DFT results

When YPSe₄ (P-1, no. 2) is calculated with r2SCAN+rVV10, the effective hole mass at 4 degrees from the direction perpendicular to the a–c plane is 0.86 m_e, the hole effective mass at 8 degrees from the crystallographic c direction is 1.8 m_e and the hole mass 8° off the bc-plane normal is 4.5 m_e. When EuYbI4 (P2/m) is calculated with r2SCAN+rVV10, the b-axis hole effective mass is 29 m_e. We ran r2SCAN+rVV10 on C6H4BrNO (P21/c) and found that its b-axis hole effective mass is 6.2 m_e. When C₁₉H₂₀Ru (P-1, no. 2) is calculated with r2SCAN+rVV10, the m_h* at 6° from [101] is 11 m_e. When SrHfS3 (P21/m) is calculated with DFT-r2SCAN, the m_h* at 5° from [101] is 0.87 m_e, the m_h* at 2° from [10−1] is 1.4 m_e and the b-axis hole effective mass is 1.9 m_e. We ran DFT-r2SCAN on Na₂LuWO₄(PO₄) (Ibca, no. 73) and found that its hole effective mass along a is 4.6 m_e, its b-axis hole effective mass is 15 m_e and its effective mass of holes in the c direction is 47 m_e. We ran r2SCAN+U on K₃AgCo₂F₉ (C2/m, no. 12) and found that its m_h* at 6° from [10−1] is 6.7 m_e, its b-axis hole effective mass is 18 m_e and its m_h* at 14° from [101] is 21 m_e. When C₆H₁₄Cl₄N₂Pd (P-1, no. 2) is calculated with r2SCAN+rVV10, the hole effective mass along a is 5.1 m_e.